DFT results

Sm2NiMnO6 (P2_1/c) / r2SCAN+U / out-of-plane (⊥ ab) electron effective mass m*: 1.6 m_0 / electron effective mass along [010]: 1.8 m_0 / electron effective mass along [100]: 2.8 m_0
CeAgNSe (P4/nmm) / r2SCAN meta-GGA / me* (∥ ab): 8.1 m_0 / electron mass parallel to the c-axis: 6.2 m_0
RbCrTe2 (P-3m1) / r2SCAN+rVV10 / me* (∥ ab): 0.64 m_0
TlCuIF2 (P2_1/m) / r2SCAN meta-GGA / electron effective mass along [010]: 0.57 m_0 / effective mass mn* for electrons 2° away from the a axis: 1.7 m_0 / conduction-band effective mass at 2° from the normal to the (001) plane: 9.0 m_0
BaAg2SiTeSe3 (Cm) / r2SCAN+rVV10 / electron effective mass along [010]: 0.15 m_0 / conduction-band effective mass at 3° from the normal to the (001) plane: 0.17 m_0 / effective mass mn* for electrons 3° away from the a axis: 0.29 m_0
BaSrCu2Se2F2 (P4mm) / r2SCAN meta-GGA / me* (∥ ab): 0.28 m_0 / electron mass parallel to the c-axis: 0.47 m_0
Cs3BiU2S9 (P-3m1) / r2SCAN+rVV10 / me* (∥ ab): 35 m_0
Ti2O3 (Cm) / r2SCAN+U / electron m* at 2° relative to the c axis: 1.3 m_0 / electron effective mass along [010]: 2.0 m_0 / electron effective mass m* along a direction tilted 2° from the reciprocal axis a*: 2.4 m_0
BaSr2Ti2O7 (I4/mmm) / r2SCAN meta-GGA / me* (∥ ab): 0.46 m_0
Nb3Sb3O13 (Cm) / r2SCAN meta-GGA / electron m* at 12° relative to the c axis: 2.2 m_0 / electron effective mass m* along a direction tilted 12° from the reciprocal axis a*: 2.4 m_0 / electron effective mass along [010]: 4.3 m_0
NiMn2I6 (C2/m) / r2SCAN+U+rVV10 / electron effective mass along [010]: 1.4 m_0 / electron mass parallel to the c-axis: 3.5 m_0 / conduction-band effective mass along the bc-plane normal: 23 m_0
CuH10C10P2O2I (C2) / r2SCAN+rVV10 / conduction-band effective mass at 19° from the normal to the (001) plane: 3.3 m_0 / electron effective mass along [010]: 3.6 m_0 / effective mass mn* for electrons 19° away from the a axis: 7.1 m_0
InAsF6 (R-3) / r2SCAN meta-GGA / me* (∥ ab): 0.74 m_0 / electron mass parallel to the c-axis: 1.2 m_0
C6H18Cl2N2O4 (P1) / r2SCAN+rVV10 / effective mass mn* for electrons 7° away from the a axis: 2.7 m_0 / electron mass 7° off the [01−1] direction: 15 m_0
MoF5 (C2/c) / r2SCAN+U+rVV10 / electron effective mass along [101]: 2.5 m_0 / electron effective mass along [010]: 21 m_0 / electron mass 19° off the [10−1] direction: 40 m_0
Zr2BrCl5 (Amm2) / r2SCAN+rVV10 / electron mass parallel to the c-axis: 1.8 m_0 / electron effective mass along [010]: 2.5 m_0 / electron effective mass along [100]: 6.6 m_0
K3Cr(O2)4 (I-42m) / r2SCAN meta-GGA / me* (∥ ab): 11 m_0 / electron mass parallel to the c-axis: 20 m_0
Rb2NaReO4 (I-4) / r2SCAN meta-GGA / me* (∥ ab): 1.4 m_0 / electron mass parallel to the c-axis: 3.8 m_0
LiSr2CeTe4 (P2/m) / r2SCAN+rVV10 / electron effective mass along [101]: 0.42 m_0 / electron effective mass along [010]: 0.52 m_0 / electron effective mass along [10−1]: 4.2 m_0
Sr(NH3)2I2 (C2/m) / r2SCAN+rVV10 / electron mass 25° off the [10−1] direction: 0.33 m_0 / electron mass 17° off the [101] direction: 0.41 m_0 / electron effective mass along [010]: 0.45 m_0
CaAsSe3 (P1) / r2SCAN+rVV10 / effective electron mass along a direction 10° from [010]: 0.28 m_0 / electron m* at 19° relative to the c axis: 0.74 m_0 / electron effective mass m* along a direction tilted 19° from the reciprocal axis a*: 6.3 m_0
Sr2DyBiO6 (R-3) / r2SCAN meta-GGA / me* (∥ ab): 0.59 m_0 / electron mass parallel to the c-axis: 0.63 m_0
TlAl(SO4)2 (P-3m1) / r2SCAN meta-GGA / me* (∥ ab): 0.74 m_0 / electron mass parallel to the c-axis: 0.93 m_0
C16H12AgClN2O4S (P-1) / r2SCAN+rVV10 / effective electron mass at 19° to the b* axis: 3.8 m_0 / electron mass 9° off the [10−1] direction: 4.9 m_0 / electron mass 25° off the [1−11] direction: 16 m_0